{"formula": "NiAs-type palladium monoantimonide", "case": "+3% (0001) biaxial strain", "xc": "r²SCAN", "resistivity times mean free path, ρλ (in the basal plane) [10⁻¹⁶ Ω m²]": 9.774, "resistivity times mean free path, ρλ (along c) [10⁻¹⁶ Ω m²]": 10.57, "energy relative to the unstrained cell [meV/atom]": 19.40, "mean in-plane stress, positive in tension [GPa]": 4.794}
{"formula": "bct indium metal", "case": "under 2 GPa", "xc": "GGA-PBEsol", "resistivity times mean free path, ρλ (in the basal plane) [10⁻¹⁶ Ω m²]": 6.415, "resistivity times mean free path, ρλ (along c) [10⁻¹⁶ Ω m²]": 7.325}
{"formula": "rhombohedral Hf2CN", "sg": "R-3m", "xc": "GGA-PBEsol", "resistivity times mean free path, ρλ (in the basal plane) [10⁻¹⁶ Ω m²]": 10.09, "resistivity times mean free path, ρλ (along c) [10⁻¹⁶ Ω m²]": 10.49}
{"formula": "tetragonal CuAl", "sg": "P4/mmm", "xc": "r²SCAN", "resistivity times mean free path, ρλ (in the basal plane) [10⁻¹⁶ Ω m²]": 10.62, "resistivity times mean free path, ρλ (along c) [10⁻¹⁶ Ω m²]": 7.459}
{"formula": "ZrMoC2", "sg": "P-6m2", "xc": "GGA-PBEsol", "resistivity times mean free path, ρλ (in the basal plane) [10⁻¹⁶ Ω m²]": 37.31, "resistivity times mean free path, ρλ (along c) [10⁻¹⁶ Ω m²]": 16.56}
{"formula": "trigonal InAuPdSn", "sg": "P3m1", "xc": "GGA-PBEsol", "resistivity times mean free path, ρλ (in the basal plane) [10⁻¹⁶ Ω m²]": 8.238, "resistivity times mean free path, ρλ (along c) [10⁻¹⁶ Ω m²]": 13.36}
{"formula": "cubic Al (aluminium)", "sg": "Fm-3m", "case": "-0.75% (001) biaxial strain", "xc": "GGA-PBE", "resistivity times mean free path, ρλ (in the basal plane) [10⁻¹⁶ Ω m²]": 5.051, "resistivity times mean free path, ρλ (along c) [10⁻¹⁶ Ω m²]": 4.959}
{"formula": "B2 AgCd", "case": "ε_[111] = -1.2%, uniaxial", "xc": "r²SCAN", "resistivity times mean free path, ρλ (in the basal plane) [10⁻¹⁶ Ω m²]": 9.126, "resistivity times mean free path, ρλ (along c) [10⁻¹⁶ Ω m²]": 8.913, "energy relative to the unstrained cell [meV/atom]": 0.906, "uniaxial stress, positive in tension [GPa]": -1.419}
{"formula": "B2 cobalt monoaluminide", "sg": "Pm-3m", "xc": "r²SCAN", "resistivity times mean free path, ρλ (in the basal plane) [10⁻¹⁶ Ω m²]": 19.55, "resistivity times mean free path, ρλ (along c) [10⁻¹⁶ Ω m²]": 19.33}
{"formula": "WC-type TaC", "sg": "P-6m2", "xc": "GGA-PBEsol", "resistivity times mean free path, ρλ (in the basal plane) [10⁻¹⁶ Ω m²]": 5.961, "resistivity times mean free path, ρλ (along c) [10⁻¹⁶ Ω m²]": 9.839}
{"formula": "rhombohedral Ca2N (calcium subnitride)", "sg": "R-3m", "case": "+1.5% (0001) biaxial strain", "xc": "r²SCAN", "resistivity times mean free path, ρλ (in the basal plane) [10⁻¹⁶ Ω m²]": 22.65, "resistivity times mean free path, ρλ (along c) [10⁻¹⁶ Ω m²]": 320.9, "energy relative to the unstrained cell [meV/atom]": 4.417, "mean in-plane stress, positive in tension [GPa]": 1.933}
{"formula": "NaCl-type yttrium monosulphide", "case": "+0.8% (001) biaxial strain", "xc": "GGA-PBEsol", "resistivity times mean free path, ρλ (in the basal plane) [10⁻¹⁶ Ω m²]": 9.945, "resistivity times mean free path, ρλ (along c) [10⁻¹⁶ Ω m²]": 9.538, "energy relative to the unstrained cell [meV/atom]": 2.277, "mean in-plane stress, positive in tension [GPa]": 2.136}
{"formula": "hexagonal TaNbC2", "sg": "P-6m2", "xc": "GGA-PBEsol", "resistivity times mean free path, ρλ (in the basal plane) [10⁻¹⁶ Ω m²]": 11.09, "resistivity times mean free path, ρλ (along c) [10⁻¹⁶ Ω m²]": 5.795}
{"formula": "ZrWC", "sg": "P3m1", "case": "on the lattice of TiWC", "xc": "r²SCAN", "resistivity times mean free path, ρλ (in the basal plane) [10⁻¹⁶ Ω m²]": 20.15, "resistivity times mean free path, ρλ (along c) [10⁻¹⁶ Ω m²]": 22.85}
{"formula": "trigonal TaAlN2", "sg": "P3m1", "xc": "r2SCAN+D3(BJ)-ATM", "resistivity times mean free path, ρλ (in the basal plane) [10⁻¹⁶ Ω m²]": 16.42, "resistivity times mean free path, ρλ (along c) [10⁻¹⁶ Ω m²]": 10.71}
{"formula": "β-elemental tin", "xc": "PBE+D3(BJ)", "resistivity times mean free path, ρλ (in the basal plane) [10⁻¹⁶ Ω m²]": 7.841, "resistivity times mean free path, ρλ (along c) [10⁻¹⁶ Ω m²]": 9.376}